formula; symmetry; functional; result
orthorhombic BaZnOS(011) grown on cubic GaAs(111)A, fit 3; -; r2SCAN+rVV10; "work of interfacial separation 0.851 J/m²; shortest interfacial contact distance 1.98 Å; interfacial dipole energy -1.22 eV"
Pd(001) on LiF(110) (rock salt structure); -; r2SCAN+rVV10 with HSE06 band edges; n-type barrier height 6.49 eV
Cu4 P2 Sr1; #166; DFT (r2SCAN); "CIE 1976 lightness 73; a* coordinate in CIELAB color space -1; CIELAB b* 1; chroma in the CIE L*a*b* colour space 1"
C1 Co6 Mn2; #225; DFT (r2SCAN); "NN Co–C separation 1.87 Å; NN Mn–Co separation 2.57 Å"